{"compound": "IO6RbSn", "space_group": "P6322", "method": "r²SCAN", "net magnetic moment [μB per formula unit]": 0.00}